Simulation summary

Q: What does r²SCAN+U give for V2BaO5 (#59)?
A: The calculated minimum direct band gap is 1.83 eV.

Task: estimate the r2SCAN result for AlCe2Ge6 (#12).
Answer: Ce 5d electron count per atom (filled states) 2.2, centre of gravity of the occupied Ce 5d states with respect to the Fermi energy -2.92 eV, Ce 4f electron count per atom (filled states) 1.2, centre of gravity of the occupied Ce 4f states with respect to the Fermi energy -0.43 eV, Al 3p electron count per atom (filled states) 1.9 and centre of gravity of the occupied Al 3p states with respect to the Fermi energy -4.91 eV

Task: estimate the r2SCAN result for Al2InYN4 (#82).
Answer: calculated widest gap in the density of states around EF 2.239 eV and calculated highest occupied to lowest unoccupied eigenvalue gap 2.239 eV

Q: What does PET-MAD-S 1.6 (machine-learned potential) give for InNaLi2I4 (#10)?
A: The wavenumber of the lowest-lying optical phonon at the Brillouin zone centre (negative if imaginary) is 37.58 1/cm.

Q: What does r2SCAN give for Y2FeSn4 (Amm2)?
A: The shear modulus is 28.3 GPa, the Young modulus is 74.3 GPa, the transverse contraction ratio is 0.31, the ρ is 6.87 g/cm3, the incompressibility K is 66.7 GPa and the universal anisotropy index A^U is 0.51.

Task: estimate the HSE06 result for a missing Pt atom (v_Pt) in SnPt2Ti2Si (#6) (site 1a at 0.5 0 0.75).
Answer: E(0/1-) - E_VBM 0.98 eV and E_CBM - E(0/1-) 0.45 eV

Q: What does r2SCAN give for Ga2In4La3 (#12)?
A: The In 5p electron count per atom (filled states) is 2.2, the centre of gravity of the occupied In 5p states with respect to the Fermi energy is -2.16 eV, the Ga 4s electron count per atom (filled states) is 1.1, the centre of gravity of the occupied Ga 4s states with respect to the Fermi energy is -6.47 eV, the Ga 4p electron count per atom (filled states) is 2.2 and the centre of gravity of the occupied Ga 4p states with respect to the Fermi energy is -2.18 eV.

Task: estimate the r²SCAN+rVV10 result for C10H14N8O5 (#59).
Answer: hull distance 114 meV per atom, cohesion energy 4.81 eV atom⁻¹ and ρ 1.83 g/cm3

Q: What does r2SCAN give for Pt2MnCa2 (#71)?
A: The nearest-neighbour Mn–Pt distance is 2.61 Å and the nearest-neighbour Ca–Pt distance is 3.04 Å.

Q: What does HSE06 give for ZnPtSr2N (#123)?
A: The volume per atom is 22.7 Å^3/atom.

Task: estimate the r²SCAN with HSE06 band edges result for a Be-on-B substitution (Be_B) in Sr6CaZrB6O18 (#148) (in the growth that favours it most).
Answer: defect formation energy ΔHD,q (q = +1, EF = EV) 1.10 eV, defect formation energy ΔHD,q (q = 0, EF = EV) 2.40 eV and defect formation energy ΔHD,q (q = -1, EF = EV) 3.82 eV

Task: estimate the r2SCAN result for AgY2S (#63).
Answer: ρa(300 K) 31 uOhm cm, b-axis resistivity at room temperature 110 uOhm cm and ρ (I ∥ c) at room temperature 32 uOhm cm